First-principles data

compound & symmetry & system & experimental value & functional & remark & result \\
\hline
BiGeRuO$_7$ & P$\bar{1}$, triclinic & - & - & r2SCAN+rVV10 & - & theoretical band gap 0.00 eV \\
W$_2$B$_3$ & Cmcm, orthorhombic & in the Cr$_2$B$_3$ lattice & - & GGA-PBEsol & - & bulk modulus 729 GPa \\
alpha-NbO(PO$_4$) & - & (001) face, top layer O (out of NbO), then Nb (out of NbO) and 4 O & - & r²SCAN & - & filled surface states above valence top 0.17 eV; empty surface states below conduction bottom 0.14 eV; tensile surface stress averaged over directions 0.9 N/m \\
SrAlON & Pca2$_1$, orthorhombic & - & - & r²SCAN & - & largest Pockels coefficient 1.55 pm/V; largest n3r 11.5 pm/V; largest n3r over the permittivity along the field 0.88 pm/V \\
La$_2$Ni$_{16}$Al & R3m, rhombohedral & - & - & r²SCAN & - & mean Bader charge (La) 1.47 e; mean Bader charge (Ni) -0.30 e; mean Bader charge (Al) 1.88 e \\
CaAgSb & P6$_3$/mmc, hexagonal & - & - & r2SCAN+rVV10 & - & field gradient Vzz (Sb) -12.4 ×10²¹ V/m²; field gradient's asymmetry (Sb) 0.00; quadrupole coupling size (Sb) 163 MHz; highest NQR line (Sb) 49.0 MHz \\
LaYMg & Cmcm, orthorhombic & - & - & r²SCAN & - & interband ε2 (0.5 eV) 68; interband ε2 (0.75 eV) 63; interband ε2 (1 eV) 41; interband ε2 (1.25 eV) 30; interband ε2 (1.5 eV) 23; interband ε2 (2 eV) 20 \\
TiFe$_2$Al & P4/mmm, tetragonal & $\mathrm{Cd_{Al}}$, dopant: Cd, 12.5% & - & AM05 & doubtful: the average over energy may be far from the value at the Fermi level itself, and can even change the other way & spin polarisation near the Fermi level -41.86 % \\
Ca$_2$MgAgN & P4/mmm, tetragonal & - & - & r²SCAN & - & width of hyperbolic range 0.00 eV; mean interband ε2 from 800 to 2500 nm 14 \\
La$_2$Si$_2$O$_7$ & P1, triclinic & - & La2Si2O7 (monoclinic, P21/c): density 4.85 g/cm³ & r²SCAN & - & energy above hull 18 meV/atom; cohesive energy 6.84 eV/atom; density 5.03 g/cm³ \\
wurtzite GeSi & - & holes in the valence band & - & HSE06+SOC & - & highest power factor over relaxation time (with a coefficient of at least 100 microvolt per K, 300 K) 3.8 ×10¹⁰ W/(m K² s); highest power factor over relaxation time (with a coefficient of at least 100 microvolt per K, 600 K) 12 ×10¹⁰ W/(m K² s); highest power factor over relaxation time (with a coefficient of at least 100 microvolt per K, 900 K) 25 ×10¹⁰ W/(m K² s) \\
Rb$_2$ThPuSe$_4$ & P2/m, monoclinic & - & - & r2SCAN+rVV10 & - & sizes of spin moments (with spin-orbit coupling, Pu) 5.01 μB \\
Ca$_{12}$Bi$_4$N$_3$S & Im$\bar{3}$m, cubic & - & - & r2SCAN+rVV10 & - & bulk modulus 54 GPa \\
In$_6$P$_2$AsSb$_3$ & P3m1, trigonal & - & - & SevenNet-l3i5 (machine-learned potential) & - & energy of formation -0.14 eV per atom \\
Rb$_3$NaMg$_2$Br$_8$ & P$\bar{3}$m1, trigonal & - & - & r2SCAN+SOC & - & valence spin splitting 0.00 meV; valence spin splitting coefficient α 0.00 eV Å; conduction spin splitting 0.00 meV; conduction spin splitting coefficient α 0.00 eV Å \\
Sr3SiO & Pnma & - & - & r2SCAN+SOC & The undoped crystal's own electrons and holes change the coefficient by 10 μV/K or more up to 10¹⁸ per cm³ at 600 K and up to 10¹⁹ at 900 K, and the second set's often at heavier doping and lower temperature too. Those values hang on the gap, and on giving electrons and holes the same relaxation time. r2SCAN usually makes a gap too narrow. HSE06 gives these bands a gap of 0.71 eV & undoped conductivity over relaxation time (c, 300 K) 6e-05 ×10¹⁸ per Ω m s; undoped conductivity over relaxation time (c, 600 K) 0.029 ×10¹⁸ per Ω m s; undoped conductivity over relaxation time (c, 900 K) 0.30 ×10¹⁸ per Ω m s \\
tetragonal TiAl(110)/tetragonal BaTiO$_3$(100) interface & - & - & - & r2SCAN+rVV10 & - & shortest distance across 1.95 Å; interface dipole -0.15 eV \\
CdSiN2 & I-42d & at 6 GPa & - & GGA-PBEsol & - & volume 11.4 Å³ per atom \\
Sc$_3$Ni$_2$Sn$_4$ & C2/m, monoclinic & - & - & r²SCAN & - & mean Bader charge (Sc) 1.49 e; mean Bader charge (Ni) -0.65 e; mean Bader charge (Sn) -0.79 e \\
C$_8$H$_{10}$BrNO & P$\bar{1}$, triclinic & - & - & r2SCAN+rVV10 & - & highest phonon frequency 3258 cm-1; highest longitudinal phonon frequency at gamma 3258 cm-1; mean phonon frequency 1180 cm-1; Debye temperature of the mean phonon frequency 2263 K; widest phonon gap 1202 cm-1; zero point energy 219.4 meV/atom \\
Sn$_2$GeSi & I$\bar{4}$2d, tetragonal & - & - & r²SCAN & - & mean on site force constant (Sn) 157 N/m; mean on site force constant (Ge) 155 N/m; mean on site force constant (Si) 163 N/m \\
La$_6$ZnSb$_2$ & P$\bar{6}$2m, hexagonal & - & - & r2SCAN+rVV10 & metallic, and in good metals electrons carry most of the heat & bulk over shear modulus 1.99; longitudinal sound speed 3.46 km/s; transverse sound speed 1.90 km/s; mean sound speed 2.12 km/s; Debye temperature 198 K; minimum lattice thermal conductivity 0.40 W/(m K) \\
Pt/GaN junction, Pt(311) on GaN(10$\bar{1}$0), with Te_N at the interface & - & 2.02×10¹⁴ cm⁻² & - & HSE & a lone dopant may differ; an idealized interface; the same calculation in r2SCAN failed its lab check on Si and Ge & electron barrier 1.60 eV; hole barrier 1.59 eV \\
La$_4$ZrAs$_5$ & I4, tetragonal & - & - & r2SCAN+rVV10 & - & plasma frequency 2.72 eV; rms Fermi velocity 5.68 ×10⁵ m/s; resistivity times mean free path 38.3 ×10⁻¹⁶ Ω m²; lowest plasma frequency 2.62 eV; highest plasma frequency 2.89 eV; resistivity times mean free path along best axis 33.9 ×10⁻¹⁶ Ω m² \\